{"formula": "ZnC2O4", "sg": "P21/c", "case": "interstitial He", "xc": "DFT (r2SCAN)", "binding energy of one added He atom [eV]": -0.56, "volume that one added He atom takes up [Å³]": 13.9, "change of the cell's net moment with one He atom added [μB]": 0.00}